Computed values

- In₅AlP₅Bi (P3m1): GFN1-xTB (tight binding) unit-cell volume (12 atoms) 331.7 Å³